Within r2SCAN, Ba2AgSn7 [P-4m2] is found to have an unscreened Drude plasma frequency ħω_p of 4.51 eV, a lowest unscreened intraband plasma energy over electric-field directions of 1.08 eV, an energy of the lowest-lying plasmon of 10.90 eV, a localized surface plasmon resonance quality factor −ε1/ε2 at 633 nm of 0.20, a solar energy absorption of an opaque layer of 38 % and a visible transmittance T_vis at a film thickness of 10 nm of 22 %.
Within r2SCAN, calcite-type gallium orthoborate is found to have a ΔEf of -2.3 eV/atom.
Within HSE06, Cu2CrS4 [P-42m] is found to have a theoretical band gap of 1.1 eV.
Within r2SCAN, Y2Ni3PtGa4 [P-4m2] is found to have an unscreened Drude plasma frequency ħω_p of 4.34 eV, a lowest unscreened intraband plasma energy over electric-field directions of 3.13 eV, an energy of the lowest-lying plasmon of 14.50 eV, a localized surface plasmon resonance quality factor −ε1/ε2 at 633 nm of 0.37, a solar energy absorption of an opaque layer of 37 % and a visible transmittance T_vis at a film thickness of 10 nm of 31 %.
Electrons in Ba4BiPO [I4mm] was studied in r²SCAN with spin–orbit coupling (remark: The undoped crystal's own electrons and holes change the coefficient by 10 μV/K or more up to 10¹⁸ per cm³ at 600 K and up to 10¹⁹ at 900 K, and the second set's often at heavier doping and lower temperature too. Those values hang on the gap, and on giving electrons and holes the same relaxation time. r2SCAN usually makes a gap too narrow. HSE06 gives these bands a gap of 0.69 eV), where its maximum power factor divided by relaxation time at 300 K with a Seebeck coefficient magnitude of at least 100 μV/K equals 2.6 ×10¹⁰ W/(m K² s), its maximum power factor divided by relaxation time at 600 K with a Seebeck coefficient magnitude of at least 100 μV/K equals 6.8 ×10¹⁰ W/(m K² s) and its maximum power factor divided by relaxation time at 900 K with a Seebeck coefficient magnitude of at least 100 μV/K equals 16 ×10¹⁰ W/(m K² s).
AgCdAsO4 [Fdd2] was studied in r2SCAN, where its modulus of the arsenic nuclear quadrupole coupling e²Qq/h equals 23.1 MHz and its highest NQR transition frequency for As equals 11.6 MHz.
Within r2SCAN, CaMg2Pd2As2 [R-3m] is found to have an ε″ (interband, 3 eV) of 8.6 and an ε″ (interband, 5 eV) of 7.9.
Within r2SCAN, MgRhGe2 [Cmcm] is found to have a single-crystal elastic constant C44 of 44.7 GPa, a single-crystal elastic constant C55 of 82.9 GPa and a single-crystal elastic constant C66 of 39.9 GPa.
ZnGaAlSe4 [I-4] was studied in r2SCAN, where its high-frequency relative permittivity equals 6.22, its lattice contribution to the permittivity ε_latt equals 2.89, its refraction index equals 2.49, its birefringence equals 0.006, its R (below Eg) equals 0.183 and its electronic contribution to the polarizability equals 25.7 Å³ per formula unit.
A Nb-for-Te substitution in Cu10Te4S13 [Cm] (2a site (0.7, 0, 0.47), most favorable growth conditions for the defect) was studied in r²SCAN with HSE06 band edges (remark: further charges may be stable), where its formation energy ΔEf with the Fermi level at the center of the bandgap equals 2.46 eV.
(NH4)2PtBr6 [Fm-3m] was studied in r²SCAN+rVV10, where its V/N equals 16 Å³/atom.
La2Ir3PtSn4 [P-4m2] was studied in r2SCAN, where its Drude plasma frequency equals 3.49 eV, its RMS Fermi velocity equals 4.52 ×10⁵ m/s, its ρλ equals 19.3 ×10⁻¹⁶ Ω m², its minimum plasma frequency equals 1.62 eV, its maximum plasma frequency equals 4.12 eV and its electrical resistivity times electron mean free path (ρ·λ) for transport along the best axis equals 14.1 ×10⁻¹⁶ Ω m².